Simulation summary

LDA run on CaC2-I (I4/mmm) finished: volume of the unit cell (6 atoms) = 88.69 Å³, volume per atom = 14.78 Å³
MACE-MPA-0 (machine-learned potential) run on SnGe3C4 (P3m1) finished: volume of the unit cell (8 atoms) = 105.8 Å³